Computed values

tetragonal Fe4Ga in I4/m
functional: optB88-vdW
remark: doubtful: it includes the strain energy of another functional's geometry
E_f: -0.03 eV per atom

MgNb2Ir3 in P4/mmm
functional: OFR2
remark: doubtful: it includes the strain energy of another functional's geometry
E_f: -0.51 eV per atom